Calculations on the 57Fe Mössbauer effect in CoFeLaC2 (I-4m2) with r²SCAN yield a chemical isomer shift of Fe relative to metallic α-iron of -0.08 mm/s, a quadrupole splitting ΔE_Q of Fe of 0.23 mm/s, a Fe-site V_zz of 1.36 ×10²¹ V/m² and a quadrupole asymmetry parameter for iron of 0.00. With r²SCAN, we obtain for the 57Fe Mössbauer effect in FeMnPaP2 (I-4m2) a chemical isomer shift of Fe relative to metallic α-iron of 0.16 mm/s, a quadrupole splitting ΔE_Q of Fe of -0.37 mm/s, a Fe-site V_zz of -2.25 ×10²¹ V/m² and a quadrupole asymmetry parameter for iron of 0.00. With r²SCAN, we obtain for the 57Fe Mössbauer effect in RuFeTi2 (Fm-3m) a chemical isomer shift of Fe relative to metallic α-iron of -0.11 mm/s and a quadrupole splitting ΔE_Q of Fe of 0.00 mm/s.